Simulation summary

bunsenite (nickelous oxide) | derived from displacements and Berry phases for the dielectric response (r2SCAN+U) | average frequency of the IR-active modes 390 cm-1